DFT results

Compound	Space group	Case	Method	Remark	Result
hexagonal Mg2Ni	P6222, hexagonal	-	DFT (r2SCAN)	-	mean Bader charge (Mg) 1.39 e; mean Bader charge (Ni) -2.78 e
orthorhombic YPdPtAg	Pmmm, orthorhombic	-	DFT (r2SCAN)	-	elastic constant (C11) 200 GPa; elastic constant (C12) 129 GPa; elastic constant (C13) 96.9 GPa; elastic constant (C22) 190 GPa; elastic constant (C23) 90.8 GPa; elastic constant (C33) 179 GPa
chromium(110)/barium tritelluride (100) junction	-	-	r2SCAN+rVV10	-	shortest distance across 2.53 Å; interface dipole -0.33 eV
platinum diselenide (0001)/Hf5Ge3(10-10) junction	-	-	r2SCAN+rVV10	-	work of separation 2.27 J/m²; shortest distance across 2.56 Å; contact potential 1.12 eV
tetragonal MgCr3Pd12	P4/mmm, tetragonal	-	DFT (r2SCAN)	-	elastic constant (C11) 201 GPa; elastic constant (C12) 142 GPa; elastic constant (C13) 142 GPa; elastic constant (C33) 198 GPa; elastic constant (C44) 83.5 GPa; elastic constant (C66) 80.5 GPa
orthorhombic CaGa2S2Se2	Cccm, orthorhombic	-	hybrid DFT (HSE06)	-	density 3.979 g/cm³; mean distance to the nearest neighbour 2.432 Å; lattice constant a 6.165 Å; lattice constant b 10.35 Å; lattice constant c 10.51 Å; mean distance from the Ca site to its 8 nearest neighbours 3.102 Å
cubic Cd3Ge3Mo2O12	Ia-3d, cubic	-	r2SCAN+U	-	bulk modulus 141 GPa
a-Ga20As22Se36S22 (at.%)	-	-	r2SCAN+rVV10	a learned potential made the glass; this method failed its lab check; its conductivities tend to be low	Allen-Feldman thermal conductivity (600 K) 0.192 W/(m K)
tetragonal HfNbC2	P4/mmm, tetragonal	-	DFT (r2SCAN)	-	permittivity at 633 nm (ε1) 3.8; permittivity at 633 nm (ε2) 7.3
rhombohedral Mg4Se3S	R3m, rhombohedral	at 300 kelvin	r2SCAN+rVV10	-	cubic forces at classical thermal displacements percent of harmonic 22; four phonon percent of heat carrying phonons scattering 14; tunnelling percent of conductivity 1
orthorhombic BaRhOF4	Pbcm, orthorhombic	-	DFT (r2SCAN)	-	log moment slope with log volume 0.03; hydrostatic bulk modulus 50.8 GPa
hexagonal K2PbO3	P63/mcm, hexagonal	at 600 kelvin	DFT (r2SCAN)	-	cubic forces at classical thermal displacements percent of harmonic 29; four phonon percent of heat carrying phonons scattering 14; tunnelling percent of conductivity 21
tetragonal LaAuZnAl2	I-4m2, tetragonal	-	DFT (r2SCAN)	metallic, and in good metals electrons carry most of the heat	electronic thermal conductivity by Wiedemann Franz at 300 K 43 W/(m K); bulk over shear modulus 2.17; longitudinal sound speed 4.40 km/s; transverse sound speed 2.35 km/s; mean sound speed 2.62 km/s; Debye temperature 285 K; minimum lattice thermal conductivity 0.67 W/(m K)
perovskite CdSnO3	-	(100) surface plane, d_slab = 8.4 Å	DFT (PBEsol)	-	surface ionization energy 6.49 eV
rhombohedral Ba2BiNbO6	R-3, rhombohedral	(11-20) surface plane	DFT (r2SCAN)	-	surface energy 0.47 J/m²
Mg4Te3Se	R3m	-	r2SCAN+rVV10 and r2SCAN	signs depend on the cell's orientation	piezoelectric stress coefficient (e15) 0.09 C/m²; piezoelectric stress coefficient (e22) -0.13 C/m²; piezoelectric stress coefficient (e31) 0.08 C/m²; piezoelectric stress coefficient (e33) -0.21 C/m²